{"formula": "yttrium tin telluride (Y4SnTe4)", "sg": "C2/m", "xc": "r2SCAN+rVV10", "centroid of the phonon DOS [cm^-1]": 116, "θD (from mean phonon frequency) [K]": 223, "largest gap in the phonon spectrum [cm^-1]": 0, "ZPE [meV/atom]": 21.6, "cv at 298 K [J/g·K]": 0.221}
{"formula": "PdAu", "sg": "C2/m", "xc": "DFT-r2SCAN", "principal component of the electric field gradient at the palladium site [×10²¹ V/m²]": -0.88, "asymmetry parameter of the electric field gradient at Pd": 0.79, "Pd quadrupolar coupling magnitude [MHz]": 14.0, "max. NQR freq. (Pd) [MHz]": 3.84}
{"formula": "intermetallic Rh2CuZn3", "sg": "Cmmm", "xc": "DFT-r2SCAN", "incompressibility [GPa]": 172}
{"formula": "barium niobium vanadium oxide (BaNb2V2O11)", "sg": "R-3m", "xc": "an optimally tuned hybrid (PBE-based, with a spin-orbit correction)", "computed band gap indirectness (E_dir − Eg) from the optimally tuned hybrid [eV]": 0.00}
{"formula": "Al2ZrSr2BaO9", "sg": "P-3m1", "case": "(0001) in-plane biaxial strain of +1%", "xc": "PET-OMat-S (machine-learned potential)", "lowest zone-centre optic mode frequency (negative when imaginary) [cm^-1]": 85.53}
{"formula": "crystalline W3Cr/a-HfO2 stack, with 7 interfacial O atoms per nm²", "xc": "r2SCAN with HSE06 band edges", "remark": "a learned potential made the glass; doubtful", "barrier height ΦBp [eV]": 3.583}
{"formula": "barium scandium aluminum oxide (Ba3ScAl2O8)", "sg": "C2/m", "xc": "DFT-r2SCAN", "elastic stiffness C44 [GPa]": 49.2, "elastic stiffness C55 [GPa]": 39.2, "elastic stiffness C66 [GPa]": 74.7, "elastic stiffness C15 [GPa]": 1.0, "elastic stiffness C25 [GPa]": -8.2, "elastic stiffness C35 [GPa]": -17.8}
{"formula": "cobalt chromium arsenide (CoCrAs2)", "sg": "Pmn21", "case": "(100) surface plane, 5.2 Å thick layer", "xc": "DFT-PBEsol", "DOS within ~0.4 eV of EF [states/eV per atom]": 0.802, "spin polarization near the Fermi level [%]": 9.00, "maximum atom-resolved spin moment [Bohr magnetons]": 2.664}